Calculated properties

[SCAN+rVV10] AgCuBi (I4/mmm), ε_[100] = +2.4%, uniaxial: cell volume per atom = 19.7 Å3/atom
[vdW-DF2] CoNi2Sn4 (R-3m): average DOS within approximately ±0.2 eV of the Fermi level = 0.485 states/eV per atom
[r2SCAN+rVV10] C15H23NO (C2): electron effective mass for density of states calculations = 7.2 m_e, effective density of states at the conduction band edge at room temperature = 4.9e+20 cm^-3, energy difference between the first and second conduction bands = 0.02 eV, effective mass (holes) = 9.0 m_e, hole DOS mass mdh = 7.4 m_e, VB effective density of states at room temperature = 5e+20 cm^-3
[r2SCAN shifted to the HSE06 gap] monoclinic KDyW2O8: zero-frequency electronic refractive index = 2.05, ε∞ = 4.22, real refractive index (589 nm) = 2.10, Δn(λ → ∞) = 0.048, birefringence (λ = 589 nm) = 0.051, Vd = 31
[r2SCAN + SOC] α-gold monoselenide, conduction electrons (remark: The undoped crystal's own electrons and holes change the coefficient by 10 μV/K or more up to 10²⁰ per cm³ at 300 K, up to 10²¹ at 600 K and up to 10²¹ at 900 K, and the second set's often at heavier doping and lower temperature too. Those values hang on the overlap, and on giving electrons and holes the same relaxation time. r2SCAN can close a real gap. HSE06 gives these bands no gap): S at carrier concentration 1e+18 cm⁻³ and T = 600 K = -12 μV K⁻¹, S at carrier concentration 1e+19 cm⁻³ and T = 600 K = -13 μV K⁻¹, S at carrier concentration 1e+20 cm⁻³ and T = 600 K = -14 μV K⁻¹, S at carrier concentration 1e+21 cm⁻³ and T = 600 K = -31 μV K⁻¹
[PBEsol] BiCuO2 (P6_3/mmc): minimum optical phonon frequency ω_min at the Γ point (imaginary modes negative) = 16.79 cm⁻¹
[r2SCAN+rVV10] Na2MnGeSe4 (I-4): electron effective mass for density of states calculations = 1.6 m_e, effective density of states at the conduction band edge at room temperature = 5.2e+19 cm^-3, ΔE to next CB (same spin) = 0.35 eV, effective mass (holes) = 3.9 m_e, hole DOS mass mdh = 4.7 m_e, VB effective density of states at room temperature = 2.6e+20 cm^-3
[HSE06] CsNpBr6 (R-3m): calculated lowest direct bandgap = 1.62 eV
[HSE06] ordered Ba1.5Ca0.5Si (Ibam), lanthanum replacing calcium (remark: further charges may be stable): donor level (+1/0) above Ev = 0.34 eV, donor level (+1/0) below Ec = 0.00 eV
[HSE06] FeSiP3O11 (R-3c): magnitude of the largest Fe magnetic moment within atomic spheres = 4.14 μ_B
[r2SCAN+rVV10 and r2SCAN] Zn4TeSe3 (P-43m): dominant Raman mode frequency = 202 cm⁻¹, percentage of the total Raman spectral area in the strongest line = 80, scattering efficiency per unit path length and solid angle of the strongest Raman peak = 160 ×10⁻⁹ per cm per sr, combined scattering efficiency of all Raman-active modes = 200 ×10⁻⁹ per cm per sr, mean optical dielectric constant = 6.81
[HSE06] cubic BAs (F-43m), As on B's site: double donor level (+2/+1) above Ev = 0.83 eV, double donor level (+2/+1) below Ec = 1.00 eV, donor level (+1/0) above Ev = 1.30 eV, donor level (+1/0) below Ec = 0.53 eV